Simulation summary

When tetragonal Ag2Lu in I4/mmm, #139 is calculated with HSE06 hybrid DFT, the unit-cell volume (6 atoms) is 123.9 Å³.
We ran LAK on trigonal Ag2PdY3 in P-3m1, #164 and found that its unit-cell volume is 146.6 Å³ and its number of formula units Z is 1.
We ran MEAM (force field) on hexagonal YMg5 in P6/mmm, #191 and found that its unit-cell volume is 153.0 Å³, its number of atoms in the cell is 6 and its volume per atom is 25.51 Å³.
When tetragonal RhPt7 in P4/mmm, #123 is calculated with GFN1-xTB (tight binding), the unit-cell volume is 136.3 Å³, the number of atoms in the cell is 8 and the volume per atom is 17.03 Å³.
We ran SevenNet-0 (machine-learned potential) on monoclinic AlY6N7 in C2/m, #12 and found that its unit-cell volume (Z = 2) is 392.7 Å³ and its volume per atom is 14.02 Å³.
We ran PET-MAD-S 1.6+D3(BJ) (machine-learned potential) on AgAuI4 in C2/m and found that its unit-cell volume is 458.7 Å³ and its number of atoms in the cell is 12.
When Fr2CaTe2 in Ibam is calculated with PET-MAD-S 1.6 (machine-learned potential), the unit-cell volume (Z = 4) is 1021 Å³.
We ran r2SCAN meta-GGA on Mg3FePt12 in P4/mmm and found that its unit-cell volume is 240.5 Å³ and its number of formula units Z is 1.
When tetragonal ordered Hg0.5Zn0.5Te in P-4m2, #115 is calculated with Stillinger-Weber (force field), the unit-cell volume (4 atoms) is 123.7 Å³ and the volume per atom is 30.92 Å³.
When ZrCo3Al2 in P4/mmm is calculated with PET-OMat-S (machine-learned potential), the unit-cell volume is 78.49 Å³ and the number of atoms in the cell is 6.
When gamma-vanadium dihydride is calculated with PW91, the unit-cell volume (Z = 4) is 74.46 Å³.
We ran PET-MAD-S 1.6+D3(BJ) (machine-learned potential) on NaCl-type calcium sulfide and found that its unit-cell volume (8 atoms) is 182.4 Å³.
We ran PET-OMat-S (machine-learned potential) on zinc-blende cadmium telluride and found that its unit-cell volume (8 atoms) is 291.1 Å³ and its volume per atom is 36.38 Å³.
When cubic platinum diselenide in Pa-3, #205 is calculated with MACE-MPA-0 (machine-learned potential), the unit-cell volume (Z = 4) is 239.7 Å³ and the volume per atom is 19.98 Å³.
When AgGaTe2 in I-42d is calculated with DFT (PBEsol), the unit-cell volume (Z = 4) is 476.1 Å³.
When orthorhombic SnRh6Mg5 in Cmmm, #65 is calculated with r2SCAN meta-GGA, the unit-cell volume (Z = 2) is 360.0 Å³.